Compound; Symmetry; Theory; Result
CuCoSn4; I422, tetragonal; PET-OMat-S (machine-learned potential); "elastic stiffness coefficient c44 28.19 GPa; Poisson's ratio (Voigt–Reuss–Hill average) 0.287; polycrystalline longitudinal sound velocity 3.714 km s⁻¹; aggregate shear-wave velocity VS 2.031 km s⁻¹; Debye temperature from elastic wave velocities 248.9 K"
Sr2Pd3ZnGe4; P-4m2, tetragonal; r²SCAN; "Sr 4d contribution to N(EF) in states per eV per Sr atom 0.40; Pd 4d contribution to N(EF) in states per eV per Pd atom 0.29; Zn 3d contribution to N(EF) in states per eV per Zn atom 0.017; Ge 4s contribution to N(EF) in states per eV per Ge atom 0.061; Ge 4p contribution to N(EF) in states per eV per Ge atom 0.54"